Calculations on BaRhAsO6 (P312) with r2SCAN meta-GGA yield a vibrational entropy S_vib at T = 50 K of 16.2 J/(mol K), a vibrational entropy S_vib at T = 100 K of 49.5 J/(mol K), a vibrational entropy S_vib at T = 200 K of 117.0 J/(mol K), a vibrational entropy S_vib at T = 298 K of 176.4 J/(mol K), a vibrational entropy S_vib at T = 600 K of 308.7 J/(mol K) and a vibrational entropy S_vib at T = 1000 K of 417.6 J/(mol K). Calculations on Pt₃Rh₃Hf₂ (Pmmm, no. 47) with r2SCAN meta-GGA yield an E above hull of 0.0 meV/atom, an atomization energy per atom of 6.78 eV per atom, a total density of states (TDOS) at EF of 0.68 per eV per atom, a bare electronic specific heat coefficient γ of 12.80 mJ/(mol K²), a crystallographic density Dx of 16.78 g cm⁻³ and an E_form (SOC) of -1.009 eV per atom. Calculations on CuCo₂Y₆ (Immm, no. 71) with r2SCAN meta-GGA yield an E above hull of 45 meV/atom, an atomization energy per atom of 4.29 eV per atom, a total density of states (TDOS) at EF of 0.85 per eV per atom, a bare electronic specific heat coefficient γ of 18.00 mJ/(mol K²) and a crystallographic density Dx of 5.43 g cm⁻³. With r2SCAN meta-GGA, we obtain for ZrScGe (I4/mmm, no. 139) an E above hull of 85 meV/atom, an atomization energy per atom of 5.26 eV per atom, a total density of states (TDOS) at EF of 0.90 per eV per atom, a bare electronic specific heat coefficient γ of 6.33 mJ/(mol K²) and a crystallographic density Dx of 5.79 g cm⁻³. Calculations on maslovite (PtBiTe) with r2SCAN+rVV10, harmonic, at constant volume yield a CV(298 K) from r2SCAN harmonic phonons of 73.2 J/(mol K). With DFT (PBEsol), we obtain for Ga₃Cu₂Ca (P6/mmm, no. 191) a wavenumber of the lowest-lying optical phonon at the Brillouin zone centre (negative if imaginary) of 67.29 cm^-1, an average linear thermal expansion coefficient at 300 K of 18.72 ppm/K, a basal-plane linear expansion coefficient α⊥ at 300 K of 20.64 ppm/K, a c-axis coefficient of thermal expansion (CTE) at 300 K of 14.89 ppm/K, a Gruneisen gamma at 300 K of 1.956 and a constant-pressure heat capacity (Cp) at 300 K of 148.92 J/(mol K). Calculations on Cu2GeSiTe4 (Fmm2) with r2SCAN+rVV10 yield an E above hull of 107 meV/atom, an atomization energy per atom of 3.39 eV per atom, a total density of states (TDOS) at EF of 0.03 per eV per atom, a bare electronic specific heat coefficient γ of 0.56 mJ/(mol K²), a crystallographic density Dx of 5.66 g cm⁻³ and an E_form (SOC) of 0.011 eV per atom. With r2SCAN meta-GGA, we obtain for VCu₃Te₃S (R3m, no. 160) a heat capacity Cv at 50 K of 66.4 J/(mol K), a heat capacity Cv at 100 K of 128.0 J/(mol K), a heat capacity Cv at 200 K of 172.8 J/(mol K), a heat capacity Cv at 298 K of 186.4 J/(mol K), a heat capacity Cv at 600 K of 196.0 J/(mol K) and a heat capacity Cv at 1000 K of 198.4 J/(mol K).